DFT results

Fe5Mo (space group F-43m) | DFT (r2SCAN) | bare plasma frequency ωpl 3.27 eV | rms band velocity at the Fermi level 2.20 ×10⁵ m/s | product of resistivity and mean free path 11.4 ×10⁻¹⁶ Ω m² | current spin polarization 17 %
NbInOCl4 (space group C2) | r2SCAN+rVV10 | E above hull 66 meV per atom | E_coh 4.23 eV per atom | calculated density 3.67 g cm⁻³
ZrSiTe4 (space group Cmc21), at 600 K | r2SCAN+rVV10 | frequency at 50% cumulative lattice thermal conductivity 38 cm⁻¹ | frequency at 90% cumulative lattice thermal conductivity 77 cm⁻¹
A15 SnZr3, Sn and Zr on each other's sites, charge: 0 | DFT (r2SCAN) | close anti-site pair energy 1.08 eV
strontium nitride fluoride (space group Fd-3m), La dopant on a Sr site (La_Sr), in the growth that favours it most | r2SCAN with HSE06 band edges | ΔHf (EF = E_VBM + Eg/2) -0.50 eV
Ga2Co21B6 (space group Fm-3m), at 600 K | DFT (r2SCAN) | frequency at 50% cumulative lattice thermal conductivity 71 cm⁻¹ | frequency at 90% cumulative lattice thermal conductivity 204 cm⁻¹
SnZnAg2Te3S(130) surface (space group Cm) | r2SCAN+rVV10 | surface energy per unit area 0.42 J/m^2
Ba8PdSn2 (space group C2/m) | DFT (r2SCAN) | n(Sn 5p) per atom summed over filled states 4.3 | band center ε_5p − EF of occupied Sn states -1.46 eV
Gd4Sb3 (space group I-43d) | r2SCAN+rVV10 | normalized volume derivative of the magnetic moment, (V/M)(dM/dV) 0.03 | bulk modulus (K) 69.1 GPa
Ga2CoSc(001) surface (space group Cmcm), Ga termination above ScCo | DFT (r2SCAN) | electron work function 4.45 eV
Ni3ScGe2 (space group P6/mmm) | DFT (r2SCAN) | scandium 3d density of states at the Fermi energy per eV per scandium atom 0.88 | nickel 3d density of states at the Fermi energy per eV per nickel atom 0.54 | germanium 4s density of states at the Fermi energy per eV per germanium atom 0.023 | germanium 4p density of states at the Fermi energy per eV per germanium atom 0.31
Cu2Ca4SrN4 (space group P4/ncc) | DFT (r2SCAN) | E above hull 0.0 meV per atom | E_coh 4.16 eV per atom | calculated density 3.53 g cm⁻³
SnRhTcTi (space group F-43m) | DFT (r2SCAN) | N(EF) 0.027 per eV per atom
AlZnON (space group Pmc21), N vacancy (V_N), in equilibrium with the phases into which the crystal would decompose | r2SCAN with HSE06 band edges (remark: further charges may be stable) | ΔHf (EF = E_VBM + Eg/2) 2.97 eV
Al6Sr5 (space group P-6m2), neutral Sr vacancy (V_Sr) (16-fold site), 33-atom cell, Al-rich | DFT (LDA) (remark: doubtful: it includes the strain energy of another functional's geometry) | defect formation energy 1.34 eV
La2RhCN2 (space group Immm) | r2SCAN+rVV10 | calculated density 7.43 g cm⁻³ | E_coh 6.09 eV per atom | DOS at EF 0.378 per eV per atom
ZnRhRuMn (space group F-43m) | DFT (r2SCAN) | bare plasma frequency ωpl 3.18 eV | rms band velocity at the Fermi level 3.02 ×10⁵ m/s | product of resistivity and mean free path 15.5 ×10⁻¹⁶ Ω m²
CaPdPtAl5 (space group Imm2) | DFT (r2SCAN) | abs(CQ) for Pd 24.2 MHz | highest-frequency Pd NQR line 6.48 MHz
Na2BaU2O7 (space group I4/mmm) | r2SCAN+U | U spin moment magnitude (with SOC) 0.81 μB
pyrite-type platinum diarsenide, Sn dopant on an As site (Sn_As) | hybrid DFT (HSE06) | (1-/0) thermodynamic transition level above the valence band edge 0.00 eV | (1-/0) thermodynamic transition level below the conduction band edge 0.61 eV
TlSbF4 (space group P21/c) | DFT (r2SCAN) | electron Fröhlich coupling constant 6.73 | Fröhlich electron-phonon coupling parameter for holes 10.1 | average LO phonon energy 30 meV
langasite-type HfGa5La3O14 | hybrid DFT (HSE06) | calculated Eg (direct) 5.61 eV | calculated energy gap including spin-orbit interaction 5.57 eV | calculated minimum direct band gap with spin-orbit coupling 5.61 eV
CrAg2SrF8 (space group P2/m) | r2SCAN+U | volume magnetization μ0M 0.14 T | electron spin polarisation at εF 100 %
HfFeZn4 (space group F-43m) | mBEEF | calculated E_gap 0.32 eV